First-principles data

Sc₂NiPdSb₂ (Pm)
functional: DFT-r2SCAN
b-axis hole effective mass: 0.29 m₀
hole effective mass perpendicular to the bc plane: 0.37 m₀
hole eff. mass (c direction): 0.74 m₀

AuInO₂ (R3̄m), hole transport
functional: r²SCAN with spin–orbit coupling
remark: The undoped crystal's own electrons and holes change the coefficient by 10 μV/K or more up to 10¹⁸ per cm³ at 300 K, up to 10²⁰ at 600 K and up to 10²⁰ at 900 K, and the second set's often at heavier doping and lower temperature too. Those values hang on the gap, and on giving electrons and holes the same relaxation time. r2SCAN usually makes a gap too narrow. HSE06 gives these bands a gap of 0.95 eV
maximum PF/τ at 300 K: 44 ×10¹⁰ W/(m K² s)
maximum PF/τ at 600 K: 98 ×10¹⁰ W/(m K² s)
maximum PF/τ at 900 K: 120 ×10¹⁰ W/(m K² s)

SbAsSe₃ (Pnma), Se(Sb)
functional: r²SCAN+rVV10 with HSE06 band edges
ZPL position for hole capture by a center of charge 0: 0.55 eV
reorganization energy for hole capture by the q = 0 defect: 0.20 eV
average vibrational quantum for hole capture by a center of charge 0: 10 meV
lower bound on the electron–phonon coupling strength (Huang–Rhys S) for hole capture at defect charge 0: 20.2
classical hole capture barrier (q = 0): 0.14 eV
photoluminescence peak energy for radiative recombination of a valence-band hole with the defect in charge state 0: 0.34 eV

ML TiS₃ in contact with Pb(111)
functional: r²SCAN+rVV10
unrelaxed interfacial cleavage energy: 0.500 J/m^2
interlayer distance: 3.23 Å
contact work function: 3.81 eV
change in E_vac after adding the 2D layer: 1.13 eV

LaPtAlSi₂ (I4mm)
functional: DFT-r2SCAN
optical absorption per unit volume of a small spherical particle in water between 400 and 700 nm: 13 μm²/μm³
optical absorption per unit volume of a small spherical particle in water between 700 and 1350 nm: 5.2 μm²/μm³

Cu2AuAlS4 (I-42m)
functional: DFT-r2SCAN
absorptive part of the interband relative permittivity at 3 eV: 0.25
absorptive part of the interband relative permittivity at 5 eV: 5.7

ScNbS₄ (P2/c)
functional: DFT-PBEsol
wavenumber of the lowest-lying optical phonon at the Brillouin zone centre (negative if imaginary): 47.73 cm^-1

K₃Na₂LiTeO₆ (Cc)
functional: DFT-r2SCAN
convex hull distance ΔE_hull: 0.0 meV atom⁻¹
cohesive energy: 3.66 eV atom⁻¹
crystal density: 3.52 g/cm^3
SOC-corrected formation energy: -1.681 eV atom⁻¹

Tl₂BiSbSe₄ (Imma)
functional: r²SCAN+rVV10
N(EF): 0.006 per eV per atom

TiAs2O7 (C2/c)
functional: DFT-r2SCAN
specific heat at constant volume at 298 K: 0.567 J g⁻¹ K⁻¹

Ni₂PtZn₂ (C2/m)
functional: DFT-r2SCAN
Ni 3d electron count per atom (filled states): 9.0
occupied Ni 3d band centre relative to EF: -1.51 eV
Pt 5d electron count per atom (filled states): 9.3
occupied Pt 5d band centre relative to EF: -3.69 eV
Zn 3d electron count per atom (filled states): 10
occupied Zn 3d band centre relative to EF: -7.54 eV

Tb₄Ni₁₁In₂₀ (C2/m)
functional: DFT-r2SCAN
Ni–Ni nearest-neighbor distance: 2.58 Å
shortest Ni–In distance: 2.61 Å
shortest Tb–Ni distance: 3.11 Å
shortest Tb–In distance: 3.14 Å

Gd(SeO3)Br (Pnma)
functional: DFT-r2SCAN
convex hull distance ΔE_hull: 0.0 meV atom⁻¹
cohesive energy: 4.81 eV atom⁻¹
crystal density: 5.03 g/cm^3

Na₂AgSb (Cmcm), hole transport
functional: HSE06 with spin–orbit coupling
S at carrier concentration 1e+18 cm⁻³ and T = 900 K: 619 uV/K
S at carrier concentration 1e+19 cm⁻³ and T = 900 K: 494 uV/K
S at carrier concentration 1e+20 cm⁻³ and T = 900 K: 311 uV/K
S at carrier concentration 1e+21 cm⁻³ and T = 900 K: 167 uV/K

BiSbTeSe₂ (R3m)
functional: r²SCAN+rVV10
shear modulus G: 21 GPa
Young's modulus of elasticity: 51 GPa

ErRuSi (Pnma)
functional: DFT-r2SCAN
N(EF): 0.73 per eV per atom

a-Hf–Al–Zr–O (17.1 at.% Hf, 14.3 at.% Al, 4.3 at.% Zr and 64.3 at.% O)
functional: r²SCAN+rVV10
remark: a learned potential made the glass
harmonic heat capacity at 100 K: 0.134 J g⁻¹ K⁻¹
harmonic heat capacity at 150 K: 0.212 J g⁻¹ K⁻¹
harmonic heat capacity at 200 K: 0.277 J g⁻¹ K⁻¹
harmonic heat capacity at 250 K: 0.328 J g⁻¹ K⁻¹
harmonic heat capacity at 300 K: 0.366 J g⁻¹ K⁻¹
harmonic heat capacity at 400 K: 0.416 J g⁻¹ K⁻¹

Ba₃Pd₃Cu (C2/m)
functional: DFT-r2SCAN
N(EF): 0.32 per eV per atom

PbO/In2Se3-tet heterobilayer
functional: r²SCAN+rVV10
binding energy per unit area: 10.5 meV/Å²
interlayer distance: 3.68 Å
dipole-induced potential step at the interface: -0.148 eV

Rb₂SnTe₃O₁₂ (R3̄m)
functional: DFT-r2SCAN
effective mass of conduction electrons within the a–b plane: 0.33 m₀
electron effective mass along [001]: 0.30 m₀

3R-NbSe₂
functional: r²SCAN+rVV10
d ln μ/d ln V of the magnetic moment μ: 0.80
incompressibility K: 35.1 GPa
measured: NbSe2 (P63/mmc): bulk modulus 41 GPa

ZrTi₄WO₁₃ (C2/m)
functional: DFT-HSE06
computed direct gap Eg^dir: 3.47 eV

K₃Mg₂SbO₆ (C2/m)
functional: DFT-r2SCAN
convex hull distance ΔE_hull: 17 meV atom⁻¹
cohesive energy: 4.26 eV atom⁻¹
crystal density: 4.08 g/cm^3
SOC-corrected formation energy: -2.132 eV atom⁻¹

ordered In₁.₅Al₀.₅F₃ (Fmmm), hole transport
functional: HSE06 with spin–orbit coupling
S at carrier concentration 1e+18 cm⁻³ and T = 300 K: 548 uV/K
S at carrier concentration 1e+19 cm⁻³ and T = 300 K: 351 uV/K
S at carrier concentration 1e+20 cm⁻³ and T = 300 K: 164 uV/K
S at carrier concentration 1e+21 cm⁻³ and T = 300 K: 32 uV/K

NH4BePO4 (Pna21), (110) surface, ending in half a plane of O over 2 H, from the bulk band edges
functional: DFT-HSE06
surface ionization potential: 7.5 eV

barite-type EuSO₄
functional: DFT-r2SCAN
Eu 5d electron count per atom (filled states): 0.7
occupied Eu 5d band center relative to the valence band maximum: -8.02 eV
Eu 4f electron count per atom (filled states): 7.0
occupied Eu 4f band center relative to the valence band maximum: -0.05 eV
S 3p electron count per atom (filled states): 1.2
occupied S 3p band center relative to the valence band maximum: -10.74 eV

NaBa2ReN4 (P21/m)
functional: DFT-r2SCAN
effective mass mn* for electrons 13° away from the c axis: 0.59 m₀
electron effective mass me* along the b direction: 0.75 m₀
effective mass of electrons at an angle of 13° to the normal of the (100) plane: 2.1 m₀

1T-HfS2 (P-3m1), at 3 GPa
functional: rev-vdW-DF2
volume: 21 Å³ per atom

CaLaY₂Ru (P4/mmm)
functional: DFT-r2SCAN
absorptive part of the interband relative permittivity at 0.5 eV: 64
absorptive part of the interband relative permittivity at 0.75 eV: 40
absorptive part of the interband relative permittivity at 1 eV: 29
absorptive part of the interband relative permittivity at 1.25 eV: 24
absorptive part of the interband relative permittivity at 1.5 eV: 21
absorptive part of the interband relative permittivity at 2 eV: 14

Zr₄Ta₃ (I4/mmm)
functional: DFT-r2SCAN
N(EF): 1.42 per eV per atom

ordered Mg₀.₇₅Cd₀.₂₅Te₂ (R3̄)
functional: HSEsol
computed energy gap: 1.4 eV

CrB₆H₁₆ (P1̄)
functional: r²SCAN+rVV10
K/μ: 2.20
vl: 3.93 km s⁻¹
speed of sound (transverse waves): 2.09 km s⁻¹
Debye sound velocity vD: 2.33 km s⁻¹
ΘD: 347 K
κL,min: 1.1 W/mK